r2SCAN run on HZO (HfZrO₄) (Pc, #7), H–vacancy complex (Hᵢ–V_Zr), an ordered alloy (remark: the host may rearrange around v_Zr–H_i(0)) finished: transition level above valence band (0/-1) = 0.83 eV
HSE06 run on calcium chloride hydroxide (Ca(OH)Cl) (P6₃mc, #186), S at the Cl position (SCl) (remark: further charges may be stable) finished: transition level above valence band (+3/+1) = 1.51 eV, transition level below conduction band (+3/+1) = 5.39 eV, transition level above valence band (+1/0) = 2.27 eV, transition level below conduction band (+1/0) = 4.62 eV, transition level above valence band (0/-1) = 2.66 eV, transition level below conduction band (0/-1) = 4.23 eV
PBE0 run on sinoite (disilicon dinitride oxide), vacancy–C complex (VO–CN) finished: transition level above valence band (+2/+1) = 0.97 eV, transition level above valence band (+1/0) = 2.29 eV, transition level above valence band (0/-1) = 3.07 eV, transition level above valence band (-1/-2) = 6.82 eV
r2SCAN with HSE06 band edges run on BaSi₇N₁₀ (Pc, #7), missing Si atom (VSi), site 2a at 0.42 0.03 0.34 (remark: further charges may be stable) finished: transition level above valence band (+1/-2) = 1.99 eV, transition level below conduction band (+1/-2) = 3.29 eV, transition level above valence band (-3/-4) = 3.44 eV, transition level below conduction band (-3/-4) = 1.84 eV
r2SCAN run on beta-Ga2O3 (C2/m), Fe on Ga's site next to Mg on Ga's site finished: transition level above valence band (+1/0) = 0.56 eV, transition level above valence band (0/-1) = 1.01 eV
r2SCAN+rVV10 with HSE06 band edges run on Al₂SrSe₄ (Cccm, #66), Fe at the Al position (FeAl) finished: transition level above valence band (+1/0) = 0.28 eV, transition level below conduction band (+1/0) = 3.82 eV, transition level above valence band (0/-1) = 2.05 eV, transition level below conduction band (0/-1) = 2.04 eV, transition level above valence band (-1/-2) = 3.65 eV, transition level below conduction band (-1/-2) = 0.45 eV
r2SCAN with HSE06 band edges run on ZnBeGe₂As₄ (I-4, #82), O at the As position (OAs) finished: transition level above valence band (0/-1) = 0.40 eV, transition level below conduction band (0/-1) = 0.90 eV
HSE06 run on Hg₂Ge₂AsP₃ (C2, #5), Al at the Ge position (AlGe) finished: transition level above valence band (0/-1) = 0.00 eV, transition level below conduction band (0/-1) = 0.49 eV
r2SCAN with HSE06 band edges run on ZnBaPF (P4/nmm, #129), La at the Ba position (LaBa) (remark: further charges may be stable) finished: transition level above valence band (+1/0) = 1.21 eV, transition level below conduction band (+1/0) = 0.01 eV
HSE06 run on Ti₂Sr₅N₆ (C2/c, #15), missing N atom (VN), site 8f at 0.06 0.48 0.38 finished: transition level above valence band (+2/+1) = 1.11 eV, transition level below conduction band (+2/+1) = 1.48 eV, transition level above valence band (+1/0) = 2.47 eV, transition level below conduction band (+1/0) = 0.12 eV
r2SCAN with HSE06 band edges run on Pt₂Ba₅O₉ (P321, #150), missing Ba atom (VBa), site 1a at 0 0 0 (remark: further charges may be stable) finished: transition level above valence band (-1/-2) = 0.96 eV, transition level below conduction band (-1/-2) = 2.71 eV
HSE06 run on In₃AgP₂Se₂ (P-4m2, #115), O at the P position (OP) finished: transition level above valence band (+1/0) = 0.85 eV, transition level below conduction band (+1/0) = 0.09 eV
r2SCAN run on monoclinic hafnia (P2₁/c, #14), N–H complex (Nᵢ–Hᵢ) (remark: H_i–N_i can rearrange into a lower defect) finished: transition level above valence band (+4/+3) = 0.05 eV, transition level above valence band (+3/+2) = 1.02 eV, transition level above valence band (+2/0) = 1.26 eV
HSE06 run on GaBi₃S₆ (Cmc2₁, #36), S on the Bi site (SBi), site 8b at 0.19 0.4 0.07 finished: transition level above valence band (+1/-1) = 0.95 eV, transition level below conduction band (+1/-1) = 1.19 eV
r2SCAN with HSE06 band edges run on ZnBeGe2N4 (I-4), Be on Ge's site, site 2b at 0 0 0.5 finished: transition level above valence band (-1/-2) = 1.64 eV, transition level below conduction band (-1/-2) = 2.18 eV
r2SCAN with HSE06 band edges run on Zn₄SeS₃ (P-43m, #215), Se self-interstitial (Seᵢ) finished: transition level above valence band (+2/+1) = 0.22 eV, transition level below conduction band (+2/+1) = 2.81 eV, transition level above valence band (+1/0) = 0.63 eV, transition level below conduction band (+1/0) = 2.40 eV
DD-RSH-CAM run on CdZn3O4 (Pmn21), O vacancy, site 2a at 0 0.8 0.13 (remark: further charges may be stable) finished: transition level above valence band (+2/0) = 2.35 eV, transition level below conduction band (+2/0) = 0.76 eV
HSE06 run on MgSr₂As₂ (Cmc2₁, #36), interstitial H atom (Hᵢ) finished: transition level above valence band (+1/-1) = 0.88 eV, transition level below conduction band (+1/-1) = 0.97 eV
r2SCAN+rVV10 with HSE06 band edges run on Bi₂Ge₂Se₅ (P-3m1, #164), missing Se atom (VSe), site 2d at 1/3 2/3 0.41 (remark: further charges may be stable; By its imaginary polar vibration the perfect crystal would distort at 0 K, and these numbers are for the undistorted form) finished: transition level above valence band (+2/+1) = 0.51 eV, transition level below conduction band (+2/+1) = 0.27 eV, transition level above valence band (+1/0) = 0.54 eV, transition level below conduction band (+1/0) = 0.25 eV
r2SCAN with HSE06 band edges run on Ca2TiSnSi2O10 (P-1), Al on Si's site finished: transition level above valence band (0/-1) = 1.25 eV, transition level below conduction band (0/-1) = 3.79 eV
r2SCAN with HSE06 band edges run on NaKS (Pnma, #62), P at the S position (PS) finished: transition level above valence band (+3/+1) = 0.50 eV, transition level below conduction band (+3/+1) = 3.11 eV, transition level above valence band (+1/0) = 0.69 eV, transition level below conduction band (+1/0) = 2.92 eV, transition level above valence band (0/-1) = 2.10 eV, transition level below conduction band (0/-1) = 1.52 eV
HSE06 run on Ba₂SeS (R-3m, #166), missing S atom (VS) (remark: further charges may be stable) finished: transition level above valence band (+2/+1) = 1.67 eV, transition level below conduction band (+2/+1) = 1.23 eV, transition level above valence band (+1/0) = 2.81 eV, transition level below conduction band (+1/0) = 0.09 eV
r2SCAN+rVV10 with HSE06 band edges run on wurtzite cadmium selenide, F at the Se position (FSe) finished: transition level above valence band (+1/0) = 1.57 eV, transition level below conduction band (+1/0) = 0.02 eV
r2SCAN with HSE06 band edges run on bridgmanite (MgSiO3) (Pnma), O vacancy, site 8d at 0.2 0.55 0.7 finished: transition level above valence band (+2/+1) = 4.04 eV, transition level below conduction band (+2/+1) = 3.89 eV, transition level above valence band (+1/0) = 4.31 eV, transition level below conduction band (+1/0) = 3.62 eV, transition level above valence band (0/-1) = 6.77 eV, transition level below conduction band (0/-1) = 1.17 eV
r2SCAN with HSE06 band edges run on Pd₃Nb₂Se₈ (Pbam, #55), Pd on the Nb site (PdNb) finished: transition level above valence band (+1/0) = 0.18 eV, transition level below conduction band (+1/0) = 0.83 eV, transition level above valence band (0/-1) = 0.73 eV, transition level below conduction band (0/-1) = 0.28 eV
r2SCAN+rVV10 with HSE06 band edges run on TlSbP₂Se₆ (P2₁, #4), missing Se atom (VSe), site 2a at 0.09 0.7 0.23 (remark: further charges may be stable) finished: transition level above valence band (+2/+1) = 0.22 eV, transition level below conduction band (+2/+1) = 1.85 eV, transition level above valence band (+1/0) = 0.25 eV, transition level below conduction band (+1/0) = 1.83 eV
r2SCAN+rVV10 with HSE06 band edges run on CdZnSe2 (R3m), Se on Zn's site finished: transition level above valence band (+1/0) = 0.34 eV, transition level below conduction band (+1/0) = 1.38 eV, transition level above valence band (0/-1) = 1.41 eV, transition level below conduction band (0/-1) = 0.32 eV, transition level above valence band (-1/-2) = 1.46 eV, transition level below conduction band (-1/-2) = 0.27 eV
r2SCAN with HSE06 band edges run on Cu2ZnSnSe4 (I-42m), Zn on Cu's site finished: transition level above valence band (+1/0) = 0.60 eV, transition level below conduction band (+1/0) = 0.01 eV
DD-RSH-CAM run on YOF (P21/c), interstitial Y finished: transition level above valence band (+3/+2) = 5.47 eV, transition level below conduction band (+3/+2) = 3.14 eV, transition level above valence band (+2/+1) = 6.10 eV, transition level below conduction band (+2/+1) = 2.51 eV, transition level above valence band (+1/0) = 7.23 eV, transition level below conduction band (+1/0) = 1.37 eV
r2SCAN with HSE06 band edges run on SrGe₂P₂ (P4₂mc, #105), S at the P position (SP) finished: transition level above valence band (+1/0) = 1.11 eV, transition level below conduction band (+1/0) = 0.01 eV
HSE06 run on rutile GeO2 (P42/mnm), Sb on Ge's site next to a vacancy of Ge (remark: the host may rearrange around Sb_Ge–v_Ge(0)) finished: transition level above valence band (0/-2) = 1.47 eV, transition level below conduction band (0/-2) = 2.26 eV
DD-RSH-CAM run on Ho₂Si₄CN₆ (P2₁/c, #14), missing C atom (VC) (remark: further charges may be stable; 4f levels left out) finished: transition level above valence band (+4/+2) = 0.77 eV, transition level below conduction band (+4/+2) = 4.24 eV, transition level above valence band (+2/0) = 2.67 eV, transition level below conduction band (+2/0) = 2.33 eV, transition level above valence band (0/-1) = 3.78 eV, transition level below conduction band (0/-1) = 1.23 eV